{"formula": "SrNbN2", "sg": "R-3m", "xc": "r2SCAN", "volume of the unit cell (hexagonal axes) [Å³]": 159.2, "number of atoms in the cell": 12}
{"formula": "rock-salt ZrC", "sg": "Fm-3m", "xc": "HSE06", "unit cell volume [Å³]": 103.2, "number of atoms in the cell": 8}